DFT results

Task: estimate the RPA, on RPBE's structures result for the (001) surface of ScTi$_4$N$_6$ (Cmcm, orthorhombic).
Answer: adsorption energy of CO in the random phase approximation -1.45 eV